## intermetallic SrAl$_{12}$ in I4/mmm
r2SCAN results
interband contribution to ε$_2$ at 0.5 eV: 187
interband contribution to ε$_2$ at 0.75 eV: 118
interband contribution to ε$_2$ at 1 eV: 84
interband contribution to ε$_2$ at 1.25 eV: 75
interband contribution to ε$_2$ at 1.5 eV: 53
interband contribution to ε$_2$ at 2 eV: 29